Simulation summary

Within r2SCAN+rVV10, C4H14N2O6S2Zn (C2/c) is found to have a C46 of -4.0 GPa.